[r2SCAN meta-GGA] Nb3AlC (Pm-3m): lowest optical phonon frequency at Γ (imaginary shown as negative) = 155.7 1/cm
[DFT (PBEsol)] Nb3HfCN3 (I4mm): lowest optical phonon frequency at Γ (imaginary shown as negative) = 142.0 1/cm